Calculated properties

## cubic Cs2NaCmAt6 in Fm-3m, cubic
r²SCAN+rVV10 results
mean Bader atomic volume of cesium: 46.5 Å³
mean Bader atomic volume of sodium: 9.5 Å³
mean Bader volume per curium atom: 21.9 Å³
mean Bader atomic volume of astatine: 60.5 Å³

## amorphous IGZO (In:Zn:Ga = 59:27:14)
r²SCAN+rVV10 results
remark: a learned potential made the glass
volumetric mass density: 6.42 g/cm³

## pekovite (SrSi2B2O8), (100)-oriented surface, terminated by O (out of 3 O) over 2 B, 2 O (out of 3 O), 2 O, Sr, 2 O, 2 Si, O, O, 2 Si, 2 O, Sr, 2 O and 3 O, from the bulk band edges
r2SCAN meta-GGA results
surface electron affinity χ: 0.79 eV

## orthorhombic Ta2MnB2 in Immm, orthorhombic
r2SCAN meta-GGA results
formation enthalpy: -0.67 eV atom⁻¹